First-principles data

SevenNet-0 (machine-learned potential) run on NiV2 (space group #225) finished: unit-cell volume = 171.4 Å³, number of atoms in the cell = 12
r²SCAN+rVV10 run on tetragonal TlS (space group #140) finished: unit-cell volume = 412.8 Å³, number of atoms in the cell = 16
PBE run on Cd3ZnSSe3 (space group #160) finished: unit-cell volume (hexagonal axes) = 650.9 Å³, number of formula units Z = 3, volume per atom = 27.12 Å³
LDA run on TaCuGeSi (space group #129) finished: unit-cell volume = 112.8 Å³, number of formula units Z = 2